DFT results

strained cells' stresses (r2SCAN) run on RbF·H2O (Pnma, #62) finished: P-wave modulus (AMSET input) = 34 GPa
r2SCAN + spin-orbit coupling run on Ag3Sn2Ge3P6 (I-43m), holes (remark: The undoped crystal's own electrons and holes change the coefficient by 10 μV/K or more up to 10¹⁸ per cm³ at 300 K, up to 10²⁰ at 600 K and up to 10²⁰ at 900 K, and the second set's often at heavier doping and lower temperature too. Those values, of which some even have their sign reversed, hang on the gap, and on giving electrons and holes the same relaxation time. r2SCAN usually makes a gap too narrow. HSE06 gives these bands a gap of 0.49 eV) finished: Seebeck coefficient at 600 K and a carrier concentration of 1e+18 cm⁻³ = -88 μV/K, Seebeck coefficient at 600 K and a carrier concentration of 1e+19 cm⁻³ = 103 μV/K, Seebeck coefficient at 600 K and a carrier concentration of 1e+20 cm⁻³ = 260 μV/K, Seebeck coefficient at 600 K and a carrier concentration of 1e+21 cm⁻³ = 64 μV/K
r2SCAN run on PdGa2O3 (Cm, #8) finished: crystallographic density D_x = 7.16 g/cm^3, E_hull (compound itself excluded from the hull) = 67 meV per atom, cohesive energy per atom = 4.72 eV/atom, N(E_F) = 0.20 per eV per atom
r2SCAN run on Sr2PdIn2Sn4 (I4/mmm) finished: electric field gradient V_zz at Sr = -1.16 ×10²¹ V/m², EFG asymmetry parameter η at the Sr site = 0.00, absolute value of eQV_zz/h at the strontium nucleus = 8.56 MHz, position of the highest-frequency peak in the strontium NQR spectrum = 1.43 MHz, electric field gradient V_zz at In = -5.62 ×10²¹ V/m², EFG asymmetry parameter η at the In site = 0.00
r2SCAN run on EuGd(PO4)2 (I-4m2, #119) finished: formation energy = -3.11 eV/atom
r2SCAN+rVV10 run on CuTeSe2 (Cm, #8) finished: occupation n_3d per Cu atom = 9.7, barycentre of the filled part of the Cu 3d band referenced to the Fermi energy = -2.34 eV, occupation n_5s per Te atom = 1.9, barycentre of the filled part of the Te 5s band referenced to the Fermi energy = -11.54 eV, occupation n_5p per Te atom = 3.7, barycentre of the filled part of the Te 5p band referenced to the Fermi energy = -3.52 eV
r2SCAN+rVV10 run on amorphous SnO2-ZnO-GeO2-SiO2 (molar ratio 45:23:21:11) (remark: a learned potential made the glass) finished: average Ge Born effective charge Z* = 3.50 e, average O Born effective charge Z* = -1.92 e, average Si Born effective charge Z* = 3.40 e, average Sn Born effective charge Z* = 3.95 e, average Zn Born effective charge Z* = 2.20 e
r2SCAN+SOC run on MgYRh2Ga2 (P-3m1) finished: density of states N(E) averaged over approximately E_F ± 0.2 eV = 0.310 states/eV per atom
r2SCAN+rVV10 run on BaPbW2O8 (I-4m2, #119) finished: effective mass of electrons = 1.25 m_e
mTASK run on Ga2AlPN2 (P3m1, #156) finished: density of states N(E) averaged over approximately E_F ± 0.2 eV = 0.046 states/eV per atom
r2SCAN+rVV10 run on Ba4Si3Br2 (P21/c, #14), (100) face, Br-terminated, with Br beneath finished: outward relaxation of surface Br atoms relative to the slab center = -0.43 angstrom
r2SCAN + spin-orbit coupling run on TaMnNi14 (P4/mmm, #123) finished: spin magnetization = 0.73 T
r2SCAN+U shifted to the HSE06 gap run on CeCr(PO4)2 (P-3, #147) finished: long-wavelength refractive index = 1.75, optical permittivity ε_opt = 3.06, real refractive index (589 nm) = 1.77, long-wavelength birefringence = 0.025, 589 nm birefringence = 0.026, reciprocal dispersive power = 66
OFR2 run on Pt12Ni3Cu (P4/mmm, #123), Ag_Pt defect (site 3 of 5), 8.33% Ag (remark: doubtful) finished: net μ_spin per cell = 3.762 μB
r2SCAN shifted to the HSE06 gap run on CmMnSbO (P4/nmm, #129) finished: theoretical absorption onset relative to the band gap = 0.40 eV, E_onset (direct absorption, α = 10/μm) = 2.21 eV, linear absorption coefficient (direct transitions, 589 nm) = 6.3 per μm, limiting efficiency of a 0.5-micrometre-thick solar cell based on the direct absorption spectrum = 20.7 %
r2SCAN run on AgZn2GaS4 (I-4, #82) finished: formation energy = -0.79 eV/atom
r2SCAN+rVV10 run on Bi2CdS4 (C2/m, #12) finished: energy separation ΔE to the next valence band = 0.05 eV
HSE06 run on Mg4SnSe6 (Cc, #9), V_Sn defect (remark: further charges may be stable) finished: ε(2+/0) − E_v = 0.84 eV, E_c − ε(2+/0) = 1.84 eV, ε(0/2−) − E_v = 1.94 eV, E_c − ε(0/2−) = 0.75 eV
r2SCAN run on Ta4CoAl (P4/mcc, #124) finished: plasma frequency = 2.64 eV, root-mean-square Fermi velocity = 2.18 ×10⁵ m/s, ρ·λ = 17.2 ×10⁻¹⁶ Ω m², min. plasma freq. = 2.54 eV, largest intraband plasma frequency = 2.83 eV, ρλ along the most favorable axis = 15.5 ×10⁻¹⁶ Ω m²
r2SCAN run on La3Mg3Pd2Pt (P-62m, #189) finished: ρλ product along the least favorable axis = 23.9 ×10⁻¹⁶ Ω m²
r2SCAN run on KFeF6 (R-3m) (remark: doubtful) finished: effective mass of electrons = 5.90 m_e
r2SCAN+rVV10 run on Y2HfS5 (Pnma, #62) finished: crystallographic density D_x = 5.36 g/cm^3, E_hull (compound itself excluded from the hull) = -13 meV per atom, cohesive energy per atom = 6.05 eV/atom
r2SCAN+rVV10 run on CsKAs2P (Fmmm, #69) finished: formation energy = -0.55 eV/atom
r2SCAN run on Gd(CO3)F (P-62m, #189) finished: net spin moment = 1.17 μB/atom